[r²SCAN] RbInGa2 [Imm2]: calculated band gap = 0.06 eV
[PBE] orthorhombic Mo-Ni-Cu-Al compound MoNiCuAl [Pmmm, orthorhombic]: calculated band gap = 0.00 eV
[HSE06] K3LiAg2As2 [C2/m]: calculated band gap = 1.72 eV
[PBEsol] ZrSiC2 [R3m], at 5 GPa: calculated band gap = 0.92 eV
[HSE06] trigonal yttrium silver telluride (YAgTe₂) [P3m1, trigonal]: calculated band gap = 1.72 eV
[HSE06] rhombohedral lithium osmium hydride (Li₄OsH₆) [R3̄c, rhombohedral]: calculated band gap = 4.01 eV
[GW (G₀W₀@PBEsol)] rhombohedral NaHF₂ [R3̄m, rhombohedral]: calculated band gap = 11.58 eV
[PBE0@PBE] monoclinic ordered SnS₀.₅Se₁.₅ [P2₁/m, monoclinic], free-standing 2D crystal, 1-layer: calculated band gap = 2.22 eV
[PBEsol] BaHgO2 [R-3m]: calculated band gap = 2.49 eV
[r²SCAN] monoclinic potassium copper hydride (KCuH₂) [C2/c, monoclinic]: calculated band gap = 1.73 eV
[r²SCAN] orthorhombic yttrium copper germanide (YCuGe₂) [Cmcm, orthorhombic]: calculated band gap = 0.00 eV
[PBE] B20 NiSi [P213], (001) surface, 11.2 Å film: calculated band gap = 0.00 eV; vs experimental value: bulk NiSi (Pnma): band gap 0 eV (metallic, no gap)